DFT results

At the r²SCAN+rVV10 level, rhombohedral La₂CoNi in #160 shows a principal EFG component Vzz at the Co site of 0.42 ×10²¹ V/m², a cobalt electric field gradient (EFG) asymmetry parameter of 0.00, a Co quadrupolar coupling constant CQ (absolute value) of 4.24 MHz, a position of the highest-frequency peak in the cobalt NQR spectrum of 0.909 MHz, a principal EFG component Vzz at the Ni site of 1.09 ×10²¹ V/m² and a nickel electric field gradient (EFG) asymmetry parameter of 0.00.
At the r²SCAN+U level, orthorhombic RbIn₂CrF₆ in #58 shows a principal EFG component Vzz at the Rb site of -5.98 ×10²¹ V/m², a rubidium electric field gradient (EFG) asymmetry parameter of 0.14, a Rb quadrupolar coupling constant CQ (absolute value) of 19.3 MHz, a position of the highest-frequency peak in the rubidium NQR spectrum of 9.68 MHz, a principal EFG component Vzz at the In site of -10.3 ×10²¹ V/m² and an indium electric field gradient (EFG) asymmetry parameter of 0.24.